Task: estimate the r2SCAN+rVV10 result for Cu₃In₂ [P-3m1].
Answer: unit cell volume (5 atoms) 81.82 Å³

Task: estimate the r2SCAN result for IrBe₄Al [F-43m].
Answer: unit cell volume 226.1 Å³, number of formula units Z 4 and volume per atom 9.420 Å³

Task: estimate the PBE result for Pb₂HfTiO₆ [I4mm].
Answer: unit cell volume 273.8 Å³, number of formula units Z 2 and volume per atom 13.69 Å³

Task: estimate the r2SCAN result for AlB2-type MgB₂.
Answer: unit cell volume (3 atoms) 28.53 Å³